Computed values

When the Au3Cu(10-10) surface [P63/mmc] (9.7 Å film) is calculated with r²SCAN (remark: doubtful), the density of states within about 0.2 eV of the Fermi level is 0.292 states/eV per atom.

When GdCoPb5 [P4/mmm] (+2% biaxial strain in the (001) plane, other dimensions held) is calculated with r²SCAN, the density of states within about 0.2 eV of the Fermi level is 0.545 states/eV per atom, the largest spin moment on one atom is 7.155 μB, the energy relative to the unstrained cell is 7.109 meV/atom and the mean in-plane stress, positive in tension is 2.020 GPa.

When CaPt2GaPb [P4/nmm] is calculated with DFT-LDA, the density of states within about 0.2 eV of the Fermi level is 0.518 states/eV per atom.

When SnGe3C2 [P3m1] is calculated with HSE, the density of states within about 0.2 eV of the Fermi level is 0.086 states/eV per atom.

We ran HSE on SrPdAu4 [P-6m2] and found that its density of states within about 0.2 eV of the Fermi level is 0.262 states/eV per atom, its shear modulus (Hill average) is 39.38 GPa, its Young's modulus (Hill average) is 104.7 GPa, its elastic constant C11 is 152.1 GPa, its elastic constant C12 is 71.64 GPa and its elastic constant C13 is 72.09 GPa.

We ran WC on PdSnS2 [R-3m] (on the lattice of PdSnSe2) and found that its density of states within about 0.2 eV of the Fermi level is 0.756 states/eV per atom and its mean Fermi velocity is 5.252 10⁵ m/s.

When Pd5PbAs [P4/mmm] (on the lattice of Pd5PbP) is calculated with r²SCAN, the density of states within about 0.2 eV of the Fermi level is 0.406 states/eV per atom.

We ran SCAN+rVV10 on Cr2TiZr2N5 [R3m] and found that its density of states within about 0.2 eV of the Fermi level is 0.269 states/eV per atom, its spin polarisation near the Fermi level is -30.06 % and its largest spin moment on one atom is 2.545 μB.